DFT results

[PBEsol] IrPTe (Pca21): unit-cell volume = 219.6 Å³, number of atoms in the cell = 12
[r²SCAN] Ga4As3Bi (Pmm2): conventional cell volume (8 atoms) = 198.6 Å³, volume per atom = 24.83 Å³
[r²SCAN] AlTi2B6 (R-3m): volume of the conventional unit cell (hexagonal axes) = 229.2 Å³, number of formula units Z = 3
[r²SCAN] ScLiSi (Pnma): unit-cell volume = 202.9 Å³, number of atoms in the cell = 12
[PBEsol] full-Heusler TiRh2Mn: unit cell volume (Z = 4) = 222.8 Å³, volume per atom = 13.92 Å³
[HSE06] hafnium triiodide (HfI3) (C2/m): conventional cell volume (Z = 4) = 665.1 Å³
[PET-OMAD-S (machine-learned potential)] Ag2Zr3Hf (P4mm): volume of the unit cell = 122.4 Å³, number of formula units Z = 1, volume per atom = 20.40 Å³
[r²SCAN+rVV10] La7PdCl12 (P-1): conventional cell volume = 1182 Å³, number of atoms in the cell = 40, volume per atom = 29.56 Å³
[PET-OMAD-S (machine-learned potential)] AlTlSe2 (I4/mcm): volume of the unit cell (16 atoms) = 404.8 Å³, volume per atom = 25.30 Å³
[PBE+D3(BJ)] WSnS4 (P-6m2): unit-cell volume = 117.1 Å³, number of formula units Z = 1
[r²SCAN+rVV10] TlKSiS3 (C2/m): cell volume V (Z = 4) = 634.8 Å³
[MS1] TlNa2PO4 (I-42m): unit-cell volume (16 atoms) = 236.1 Å³, volume per atom = 14.76 Å³
[r²SCAN] AgBi6O20P4 (P-1): unit cell volume (31 atoms) = 420.4 Å³
[r²SCAN] In2O (P-3m1): unit cell volume = 115.9 Å³, number of formula units Z = 2
[GFN1-xTB (tight binding)] Ti9O17 (P-1): volume of the conventional unit cell = 487.1 Å³, number of formula units Z = 2
[HISS] Cd3ZnS2Se2 (R3m): unit cell volume (hexagonal axes) = 606.5 Å³, number of formula units Z = 3
[HSE03] V5TiC4N2 (C2): volume of the unit cell = 211.2 Å³, number of formula units Z = 2
[r²SCAN] Tl4BaSBr4 (I4/mmm): unit cell volume (20 atoms) = 726.0 Å³
[r²SCAN+rVV10] PbEu2I6 (R-3m): volume of the unit cell (hexagonal axes) = 1165 Å³, number of atoms in the cell = 27
[MACE-MPA-0 (machine-learned potential)] FeCu (Cmmm): cell volume (Z = 6) = 143.4 Å³
[HSE06] Y4Si3 (I-43d): volume of the unit cell = 678.2 Å³, number of formula units Z = 4
[PBEsol] RhNaK2F6 (Fm-3m): unit cell volume = 581.3 Å³, number of formula units Z = 4, volume per atom = 14.53 Å³
[r²SCAN+rVV10] LaCs3P2S8 (P21): conventional cell volume (Z = 2) = 811.7 Å³
[r²SCAN] Ir4AgPt2Ru (R-3m): conventional cell volume (hexagonal axes, Z = 3) = 364.9 Å³, volume per atom = 15.21 Å³